Calculated properties

compound & space group & functional & result \\
\hline
tetragonal CaAgMgSi2 & I-4m2, #119 & MACE-MPA-0 (machine-learned potential) & cell volume (10 atoms) 200.4 Å³ \\
InB3N2As2 & R3m & PET-OMat-S (machine-learned potential) & cell volume (hexagonal axes) 302.8 Å³; number of formula units Z 3 \\